DFT results

Ba₂CaPd₃O₆ (Fmmm, #69) by r2SCAN → mean phonon frequency (Ba) 85 cm-1, mean phonon frequency (Ca) 246 cm-1, mean phonon frequency (Pd) 201 cm-1, mean phonon frequency (O) 398 cm-1
Sr₂LaRuO₆ (P2₁/c, #14) by r2SCAN → mean phonon frequency (Sr) 125 cm-1, mean phonon frequency (La) 143 cm-1, mean phonon frequency (Ru) 260 cm-1, mean phonon frequency (O) 368 cm-1
Gd3AlCrS7 (P1) by r2SCAN → mean phonon frequency (Gd) 98 cm-1, mean phonon frequency (Al) 340 cm-1, mean phonon frequency (Cr) 178 cm-1, mean phonon frequency (S) 239 cm-1
ZnMn₄O₈ (R3̄m, #166) by r²SCAN+U → mean phonon frequency (Zn) 158 cm-1, mean phonon frequency (Mn) 294 cm-1, mean phonon frequency (O) 458 cm-1
CuCo2(PO4)2 (P-1) by r²SCAN+U → mean phonon frequency (Cu) 209 cm-1, mean phonon frequency (Co) 200 cm-1, mean phonon frequency (P) 636 cm-1, mean phonon frequency (O) 524 cm-1
orthorhombic lithium selenogallate by r2SCAN → mean phonon frequency (Li) 319 cm-1, mean phonon frequency (Ga) 177 cm-1, mean phonon frequency (Se) 142 cm-1
ZnCrN2 (Pna21) by r2SCAN → mean phonon frequency (Zn) 170 cm-1, mean phonon frequency (Cr) 298 cm-1, mean phonon frequency (N) 512 cm-1
PbNiF₆ (R3̄, #148) by r²SCAN+U → mean phonon frequency (Pb) 140 cm-1, mean phonon frequency (Ni) 232 cm-1, mean phonon frequency (F) 290 cm-1
sodium tetrahydridogallate (NaGaH₄) (Cmcm, #63) by r2SCAN → mean phonon frequency (Na) 126 cm-1, mean phonon frequency (Ga) 125 cm-1, mean phonon frequency (H) 1014 cm-1
NiRhBO₅ (P1̄, #2) by r²SCAN+U → mean phonon frequency (Ni) 221 cm-1, mean phonon frequency (Rh) 267 cm-1, mean phonon frequency (B) 717 cm-1, mean phonon frequency (O) 504 cm-1
spinel MgRh2O4 (Fd-3m) by r2SCAN → mean phonon frequency (Mg) 326 cm-1, mean phonon frequency (Rh) 260 cm-1, mean phonon frequency (O) 487 cm-1